RuIn₃ intermetallic in P4₂/mnm; hybrid DFT (HSE06); calculated minimum vertical gap between the valence and conduction bands 1.08 eV; calculated band gap with SOC 0.54 eV
Mg2Au3TaO6 in C2/m; hybrid DFT (HSE06); calculated minimum vertical gap between the valence and conduction bands 2.11 eV; calculated band gap with SOC 1.81 eV
Ca₃Se₂O₆Cl₂ in C2; hybrid DFT (HSE06); calculated minimum vertical gap between the valence and conduction bands 5.55 eV; calculated band gap with SOC 5.53 eV
Rb₂CuAuF₆ (rubidium copper gold fluoride) in I4/mmm; hybrid DFT (HSE06); calculated minimum vertical gap between the valence and conduction bands 2.57 eV; calculated band gap with SOC 2.47 eV
NbRhGe (niobium rhodium germanide) in F4̄3m; hybrid DFT (HSE06); calculated minimum vertical gap between the valence and conduction bands 1.71 eV; calculated band gap with SOC 1.33 eV
Ga₂CuTe₃I in Cm; hybrid DFT (HSE06); calculated minimum vertical gap between the valence and conduction bands 1.37 eV; calculated band gap with SOC 1.14 eV; calculated min. direct gap (incl. SOC) 1.25 eV
Cu₂Sr₃O₄F₂ in I4/mmm; hybrid DFT (HSE06); calculated minimum vertical gap between the valence and conduction bands 3.53 eV
HfAlLaCaO₆ in P2₁; hybrid DFT (HSE06); calculated minimum vertical gap between the valence and conduction bands 6.69 eV
YMn2PaO8 in C2; hybrid DFT (HSE06); calculated minimum vertical gap between the valence and conduction bands 2.99 eV; calculated band gap with SOC 2.83 eV
Na5CmO4 in Immm; hybrid DFT (HSE06); calculated minimum vertical gap between the valence and conduction bands 2.70 eV; calculated band gap with SOC 2.20 eV
RbMnPdCl6 in Cm; hybrid DFT (HSE06); calculated minimum vertical gap between the valence and conduction bands 1.37 eV
Cs₃LaNd₂Se₆ (cesium lanthanum neodymium selenide) in C2/m; hybrid DFT (HSE06) (remark: 4f levels left out); calculated minimum vertical gap between the valence and conduction bands 2.98 eV
V₂O₂H₂BrCl in P3m1; hybrid DFT (HSE06); calculated minimum vertical gap between the valence and conduction bands 3.96 eV
Mn₄Nb₂O₉ (manganese niobium oxide) in P3̄c1; DFT (PBE); calculated minimum vertical gap between the valence and conduction bands 1.44 eV
PrBiHf₂O₇ (praseodymium bismuth hafnium oxide) in P2₁; hybrid DFT (HSE06) (remark: 4f levels left out); calculated minimum vertical gap between the valence and conduction bands 4.72 eV
α-Na₂B₄O₇ in P1̄; PBE0; calculated minimum vertical gap between the valence and conduction bands 7.19 eV